Calculated properties

When electrons in pyrochlore Y2Ti2O7 is calculated with HSE06 + spin-orbit coupling, the Seebeck coefficient S at T = 600 K and doping concentration 1e+18 cm⁻³ is -693 μV/K, the Seebeck coefficient S at T = 600 K and doping concentration 1e+19 cm⁻³ is -495 μV/K, the Seebeck coefficient S at T = 600 K and doping concentration 1e+20 cm⁻³ is -305 μV/K and the Seebeck coefficient S at T = 600 K and doping concentration 1e+21 cm⁻³ is -159 μV/K.